First-principles data

r2SCAN+rVV10 run on non-crystalline germanium-tellurium-selenium (26 at.% Ge, 34 at.% Te and 40 at.% Se) (remark: a learned potential made the glass; this method failed its lab check; its conductivities tend to be low) finished: Allen-Feldman thermal conductivity (100 K) = 0.123 W/(m K), Allen-Feldman thermal conductivity (150 K) = 0.128 W/(m K), Allen-Feldman thermal conductivity (200 K) = 0.130 W/(m K), Allen-Feldman thermal conductivity (250 K) = 0.132 W/(m K), Allen-Feldman thermal conductivity (400 K) = 0.133 W/(m K), Allen-Feldman thermal conductivity (500 K) = 0.133 W/(m K)
r2SCAN+rVV10 run on non-crystalline Sn25.7Zr7.7O66.7 (remark: a learned potential made the glass; this method failed its lab check; its conductivities tend to be low) finished: Allen-Feldman thermal conductivity (100 K) = 0.445 W/(m K), Allen-Feldman thermal conductivity (150 K) = 0.607 W/(m K), Allen-Feldman thermal conductivity (200 K) = 0.724 W/(m K), Allen-Feldman thermal conductivity (250 K) = 0.807 W/(m K), Allen-Feldman thermal conductivity (400 K) = 0.938 W/(m K), Allen-Feldman thermal conductivity (500 K) = 0.979 W/(m K)
r2SCAN+rVV10 run on amorphous Al73Si16Zr11 oxide (remark: a learned potential made the glass; this method failed its lab check; its conductivities tend to be low) finished: Allen-Feldman thermal conductivity (600 K) = 1.44 W/(m K)
r2SCAN+rVV10 run on non-crystalline Sb2Te3 (remark: a learned potential made the glass; this method failed its lab check; its conductivities tend to be low) finished: Allen-Feldman thermal conductivity (100 K) = 0.152 W/(m K), Allen-Feldman thermal conductivity (150 K) = 0.159 W/(m K), Allen-Feldman thermal conductivity (200 K) = 0.162 W/(m K), Allen-Feldman thermal conductivity (250 K) = 0.163 W/(m K), Allen-Feldman thermal conductivity (400 K) = 0.164 W/(m K), Allen-Feldman thermal conductivity (500 K) = 0.165 W/(m K)
r2SCAN+rVV10 run on amorphous Al78Zr22 oxide (remark: a learned potential made the glass; this method failed its lab check; its conductivities tend to be low) finished: Allen-Feldman thermal conductivity (600 K) = 1.58 W/(m K)
r2SCAN+rVV10 run on non-crystalline Si10.7Sr9.9Al8.8Zr8.8O61.9 (remark: a learned potential made the glass; this method failed its lab check; its conductivities tend to be low) finished: Allen-Feldman thermal conductivity (600 K) = 0.815 W/(m K)
r2SCAN+rVV10 run on non-crystalline Ga3InTe6 (remark: a learned potential made the glass; this method failed its lab check; its conductivities tend to be low) finished: Allen-Feldman thermal conductivity (100 K) = 0.138 W/(m K), Allen-Feldman thermal conductivity (150 K) = 0.145 W/(m K), Allen-Feldman thermal conductivity (200 K) = 0.148 W/(m K), Allen-Feldman thermal conductivity (250 K) = 0.149 W/(m K), Allen-Feldman thermal conductivity (400 K) = 0.151 W/(m K), Allen-Feldman thermal conductivity (500 K) = 0.151 W/(m K)
r2SCAN+rVV10 run on non-crystalline Zn23.1Ge7.7W7.7O61.5 (remark: a learned potential made the glass; this method failed its lab check; its conductivities tend to be low) finished: Allen-Feldman thermal conductivity (600 K) = 0.710 W/(m K)
r2SCAN+rVV10 run on non-crystalline germanium-antimony-tellurium-sulfur (5 at.% Ge, 8 at.% Sb, 37 at.% Te and 50 at.% S) (remark: a learned potential made the glass; this method failed its lab check; its conductivities tend to be low) finished: Allen-Feldman thermal conductivity (100 K) = 0.134 W/(m K), Allen-Feldman thermal conductivity (150 K) = 0.141 W/(m K), Allen-Feldman thermal conductivity (200 K) = 0.144 W/(m K), Allen-Feldman thermal conductivity (250 K) = 0.146 W/(m K), Allen-Feldman thermal conductivity (400 K) = 0.148 W/(m K), Allen-Feldman thermal conductivity (500 K) = 0.148 W/(m K)
r2SCAN+rVV10 run on non-crystalline germanium-arsenic-selenium-sulfur (23 at.% Ge, 29 at.% As, 24 at.% Se and 24 at.% S) (remark: a learned potential made the glass; this method failed its lab check; its conductivities tend to be low) finished: Allen-Feldman thermal conductivity (600 K) = 0.171 W/(m K)
r2SCAN+rVV10 run on non-crystalline germanium-tellurium-selenium (14 at.% Ge, 36 at.% Te and 50 at.% Se) (remark: a learned potential made the glass; this method failed its lab check; its conductivities tend to be low) finished: Allen-Feldman thermal conductivity (100 K) = 0.118 W/(m K), Allen-Feldman thermal conductivity (150 K) = 0.123 W/(m K), Allen-Feldman thermal conductivity (200 K) = 0.125 W/(m K), Allen-Feldman thermal conductivity (250 K) = 0.126 W/(m K), Allen-Feldman thermal conductivity (400 K) = 0.127 W/(m K), Allen-Feldman thermal conductivity (500 K) = 0.127 W/(m K)
r2SCAN+rVV10 run on non-crystalline La40.1Sc2.1O46.8N11 (remark: a learned potential made the glass; this method failed its lab check; its conductivities tend to be low) finished: Allen-Feldman thermal conductivity (600 K) = 0.754 W/(m K)
r2SCAN+rVV10 run on non-crystalline arsenic-antimony-selenium (48 at.% As, 14 at.% Sb and 38 at.% Se) (remark: a learned potential made the glass; this method failed its lab check; its conductivities tend to be low) finished: Allen-Feldman thermal conductivity (100 K) = 0.132 W/(m K), Allen-Feldman thermal conductivity (150 K) = 0.140 W/(m K), Allen-Feldman thermal conductivity (200 K) = 0.143 W/(m K), Allen-Feldman thermal conductivity (250 K) = 0.144 W/(m K), Allen-Feldman thermal conductivity (400 K) = 0.146 W/(m K), Allen-Feldman thermal conductivity (500 K) = 0.147 W/(m K)
r2SCAN+rVV10 run on amorphous Zn33Sn26In21Ga20 oxide (remark: a learned potential made the glass; this method failed its lab check; its conductivities tend to be low) finished: Allen-Feldman thermal conductivity (600 K) = 0.912 W/(m K)
r2SCAN+rVV10 run on non-crystalline antimony-tellurium-selenium (15 at.% Sb, 10 at.% Te and 75 at.% Se) (remark: a learned potential made the glass; this method failed its lab check; its conductivities tend to be low) finished: Allen-Feldman thermal conductivity (600 K) = 0.145 W/(m K)
r2SCAN+rVV10 run on amorphous Si56Ca44 oxynitride with 31% N (remark: a learned potential made the glass; this method failed its lab check; its conductivities tend to be low) finished: Allen-Feldman thermal conductivity (100 K) = 0.468 W/(m K), Allen-Feldman thermal conductivity (150 K) = 0.648 W/(m K), Allen-Feldman thermal conductivity (200 K) = 0.767 W/(m K), Allen-Feldman thermal conductivity (250 K) = 0.849 W/(m K), Allen-Feldman thermal conductivity (400 K) = 0.986 W/(m K), Allen-Feldman thermal conductivity (500 K) = 1.03 W/(m K)